Simulation summary

| Formula | Space group | Method | Remark | Result |
|---|---|---|---|---|
| SiC | Imm2 | GFN1-xTB (tight binding) | - | volume of the unit cell (12 atoms) 138.0 Å³ |
| W<sub>3</sub>Mo<sub>2</sub>Te<sub>6</sub>Cl<sub>6</sub> | #157 | r²SCAN+rVV10 | - | unit-cell volume (Z = 1) 426.2 Å³ |
| MnPd<sub>4</sub>Pt | #12 | DFT (r2SCAN) | not the ground state | conventional cell volume (12 atoms) 179.5 Å³ |
| aluminium iodide | #14 | DFT (r2SCAN) | - | cell volume V 723.0 Å³; number of atoms in the cell 16 |
| Ag<sub>2</sub>CdSiTe<sub>3</sub>S | #8 | HSE06+D3 | - | volume of the unit cell 439.7 Å³; number of formula units Z 2; volume per atom 27.48 Å³ |
| HfZrNi3 | Cmc21 | DFT (r2SCAN) | - | cell volume 300.0 Å³; number of atoms in the cell 20 |
| YIrAl<sub>6</sub> | #123 | DFT (r2SCAN) | - | unit cell volume (8 atoms) 149.5 Å³ |
| antifluorite Li2Te | Fm-3m | DFT (r2SCAN) | - | unit cell volume 279.2 Å³; number of formula units Z 4 |
| rock salt rubidium hydride | #225 | LAK | - | volume of the unit cell 211.1 Å³; number of formula units Z 4; volume per atom 26.39 Å³ |
| Pb<sub>5</sub>Bi<sub>2</sub>O<sub>8</sub> | #139 | r²SCAN+rVV10 | - | conventional cell volume 567.6 Å³; number of formula units Z 2; volume per atom 18.92 Å³ |
| La<sub>2</sub>Th<sub>2</sub>S<sub>7</sub> | #44 | DFT (r2SCAN) | - | volume of the conventional unit cell (22 atoms) 527.3 Å³ |
| AgCo(SO<sub>4</sub>)<sub>2</sub> | #2 | r²SCAN+U | - | volume of the conventional unit cell 147.7 Å³; number of atoms in the cell 12 |